DFT results

TaNbS5 (space group Pm, #6)
functional: r²SCAN
density ρ: 4.183 g/cm3
mean nearest-neighbour distance: 2.382 Å
lattice constant a: 4.896 Å
b-axis length: 4.747 Å
unit cell dimension c: 7.807 Å
angle β between the conventional lattice vectors a and c: 108.2 °

Zr4PdPt (space group P4/mcc)
functional: r²SCAN
Zr 4d PDOS at E_F (states/eV/Zr atom): 1.17
Pd 4d PDOS at E_F (states/eV/Pd atom): 0.14
Pt 5d PDOS at E_F (states/eV/Pt atom): 0.22

Zr2Co3Pt (space group R-3m)
functional: r²SCAN
net spin moment: 0.59 Bohr magnetons per atom

Zr2As2O (space group C2/m, #12)
functional: HSE
density of states within about 0.2 eV of the Fermi energy: 0.123 states/eV per atom

MgAgCl3 (space group P-31m, #162), +2.4% biaxial strain in the (11-20) plane
functional: HSE
calculated smallest direct gap: 4.601 eV

InGeSe3 (space group P-31m, #162), at 300 K
functional: r2SCAN+rVV10
third- to second-order force ratio F_3/F_2 in percent at classical thermal displacements: 17
percentage contribution of four-phonon processes to the scattering of heat-carrying phonons: 6
coherences' conductivity κ_C as a percentage of total lattice thermal conductivity: 4

LaAgOTe (space group P4/nmm, #129)
functional: r²SCAN
wavenumber of the most intense infrared band: 267 1/cm
IR intensity of the most intense mode: 1555 km/mol
ΣI_IR: 2895 km/mol
max. polar LO freq.: 498 1/cm

LiIn2SbTe2 (space group I-4m2, #119), +1.5% biaxial strain in the (110) plane
functional: HSE
cell volume per atom: 34.2 Å³/atom

AcP (space group Fm-3m, #225)
functional: r²SCAN
density ρ: 6.83 g/cm3
energy relative to competing phases: -247 meV per atom
cohesive energy (E_coh): 5.22 eV atom⁻¹

Ce6ZnSi2S14 (space group P3, #143)
functional: r²SCAN
calculated direct band gap: 0.82 eV
experiment: Ce6ZnSi2S14 (hexagonal, P63): band gap = 1.8 eV

Pnnm Pd2B(010) on Fm-3m CoSi2(111)
functional: r2SCAN+rVV10
work of separation W_sep: 2.65 J/m^2
shortest film–substrate distance: 2.18 Å
contact potential across the interface: -0.60 eV

ordered In0.25Al0.75P (space group Pmm2, #25)
functional: HISS
minimum optical phonon frequency ω_min at the Γ point (imaginary modes negative): 91.34 1/cm

LaPt3Si2 (space group C2/m)
functional: r²SCAN
electric field gradient V_zz at La: -5.88 ×10²¹ V/m²
η_Q(La): 0.06
magnitude of C_Q(La): 29.3 MHz
frequency of the uppermost La NQR line: 6.28 MHz

Tm5Si2Sb2 (space group Cmce)
functional: r²SCAN
n(Tm 5d) per atom summed over filled states: 2.1
centre of gravity of the occupied Tm 5d states with respect to the Fermi energy: -2.73 eV
n(Si 3p) per atom summed over filled states: 3.1
centre of gravity of the occupied Si 3p states with respect to the Fermi energy: -2.63 eV
n(Sb 5s) per atom summed over filled states: 1.5
centre of gravity of the occupied Sb 5s states with respect to the Fermi energy: -9.94 eV

Tl in Ag at 900 K
functional: r²SCAN
free energy of solute segregation to grain boundaries: -0.222 eV
segregation energy at the most favorable site: -0.418 eV
volume change per dissolved impurity atom: 7.466 Å3

Ni8CuRhAl10 (space group I4/mmm, #139), +3% biaxial strain in the (001) plane
functional: PBEsol+DMFT
maximum long-time d-shell magnetic moment in the paramagnetic phase: 0.054 μB
largest instantaneous d-shell moment m_inst: 1.073 μB
quasiparticle mass enhancement: 1.151

TlAgMnBr4 (space group P2_1/m, #11)
functional: r2SCAN+U+rVV10
m_e* (2° from [10−1]): 0.41 m_e
electron effective mass along b: 0.46 m_e
m_e* (20° from [101]): 1.0 m_e

Nb14RhGa (space group Cmmm)
functional: r²SCAN
real relative permittivity (n² − k²) at 633 nm: -9.6
imaginary permittivity ε″ at 633 nm: 26

NbFeSi (space group Pnma, #62)
functional: r2SCAN+rVV10
ratio of the two largest principal plasma energies (smaller/larger): 0.98
solar absorptance α_s (flat surface): 44 %
visible light transmittance of a film 10 nm thick: 22 %
negative of the ratio of the real to the imaginary part of the permittivity at 633 nm: 0.00
reflectance R at λ = 633 nm: 53 %
reflectance difference between polarizations at 633 nm: 6 points

Na3ReO4(OH)2 (space group P2_1/m, #11)
functional: r²SCAN
electric field gradient V_zz at Re: -42.5 ×10²¹ V/m²
η_Q(Re): 0.08
magnitude of C_Q(Re): 1993 MHz
frequency of the uppermost Re NQR line: 597 MHz
electric field gradient V_zz at H: 3.95 ×10²¹ V/m²
η_Q(H): 0.03

Mn2PdS4 (space group Fd-3m)
functional: r²SCAN
electric field gradient V_zz at Mn: -1.13 ×10²¹ V/m²
η_Q(Mn): 0.00
magnitude of C_Q(Mn): 8.98 MHz
frequency of the uppermost Mn NQR line: 2.69 MHz
electric field gradient V_zz at Pd: 0.00 ×10²¹ V/m²
electric field gradient V_zz at S: 1.71 ×10²¹ V/m²

PdInPb (space group Ima2)
functional: LAK
heat of formation: -0.26 eV atom⁻¹

RuPtAs6 (space group C2/m, #12)
functional: r²SCAN
electric field gradient V_zz at Ru: -1.33 ×10²¹ V/m²
η_Q(Ru): 0.53
magnitude of C_Q(Ru): 14.8 MHz
frequency of the uppermost Ru NQR line: 4.22 MHz

Ba3BN3 (space group P4/mmm, #123)
functional: HSE06 + spin-orbit coupling
900 K thermoelectric power (TEP) without doping: -264 μV K⁻¹

NiIr5 (space group Pmmn, #59)
functional: r²SCAN
11 component of the elastic stiffness tensor in Voigt notation: 538 GPa
12 component of the elastic stiffness tensor in Voigt notation: 237 GPa
13 component of the elastic stiffness tensor in Voigt notation: 249 GPa
22 component of the elastic stiffness tensor in Voigt notation: 623 GPa
23 component of the elastic stiffness tensor in Voigt notation: 173 GPa
33 component of the elastic stiffness tensor in Voigt notation: 624 GPa

Sn3TeSe3 (space group P21/m)
functional: HSE
calculated E_g: 0.00 eV

LaFe2SiP (space group I4mm, #107)
functional: r²SCAN
cell volume per atom: 16.6 Å³/atom

antiperovskite Mn3NiN
functional: r2SCAN+DMFT at 600 K with a fixed double counting
magnetic-ion share of the DMFT DOS at the gap edge where that share is smaller (0 if gapless or if a wide band sets the gap): 0.00 %

YScSe3 (space group Imm2, #44)
functional: r2SCAN+rVV10
convex hull distance ΔE_hull: 41 meV per atom
cohesive energy (E_coh): 5.38 eV atom⁻¹
density ρ: 4.64 g/cm3

CaTi2O5 (space group Pmmn), at 300 K
functional: r²SCAN
50% thermal conductivity accumulation frequency at 100 nm grain size: 119 1/cm
90% thermal conductivity accumulation frequency at 100 nm grain size: 455 1/cm

AgCd3PS6 (space group Cc, #9), neutral Ag(P) defect, 44-atom cell, from the pure elements
functional: HSE
remark: doubtful: it includes the strain energy of another functional's geometry
defect formation energy: 4.02 eV

α′-NaV2O5
functional: GGA-PBEsol
remark: in its own antiferromagnetic order
net spin moment: 0.00 Bohr magnetons per atom